First-principles data

r2SCAN+rVV10 predicts that tetragonal As3CsMn2Zn2 (No. 99) has a volume of 22.9 Å³/atom.
r2SCAN+U gives tetragonal Cr3O4 (chromium(II,III) oxide) (No. 141) a largest altermagnetic splitting of 0.14 eV and a mean altermagnetic splitting of 0.030 eV.